Compound & Symmetry & Functional & Result \\
\hline
In$_{2}$Al$_{5}$GaP$_{6}$Sb$_{2}$ & Pm & r2SCAN & unit cell volume 380.5 Å³; number of formula units Z 1; volume per atom 23.78 Å³ \\
La$_{2}$Sc$_{4}$Ge$_{3}$O$_{2}$ & I4/mmm & PBEsol & unit cell volume 430.7 Å³; number of formula units Z 2 \\
InGaS$_{2}$ & Pm & PBE+D3(BJ) & unit cell volume 189.2 Å³; number of atoms in the cell 8 \\
Y2Pd3Au2 & C2/m & r2SCAN & unit cell volume 262.9 Å³; number of formula units Z 2 \\
(S4)(BBr4)2 & P-1 & r2SCAN+rVV10 & unit cell volume 383.2 Å³; number of atoms in the cell 14 \\
antiperovskite Sc$_{3}$InN & Pm$\bar{3}$m & rev-vdW-DF2 & unit cell volume (5 atoms) 87.60 Å³ \\
GdSi & Pnma & vdW-DF-cx & unit cell volume 174.5 Å³; number of atoms in the cell 8 \\
SrGeO4H2 & I-42d & r2SCAN & unit cell volume (Z = 4) 361.3 Å³ \\
RbPrS$_{2}$ & R$\bar{3}$m & r2SCAN+rVV10 & unit cell volume (hexagonal axes) 354.7 Å³; number of formula units Z 3 \\
Ti$_{3}$Sn & Pm$\bar{3}$m & vdW-DF-C09 & unit cell volume 70.27 Å³; number of formula units Z 1 \\
WRe4Al & F-43m & HISS+SOC & unit cell volume (Z = 4) 373.4 Å³ \\
RuCu$_{3}$Al$_{4}$ & P4/mmm & PBEsol & unit cell volume 103.4 Å³; number of formula units Z 1 \\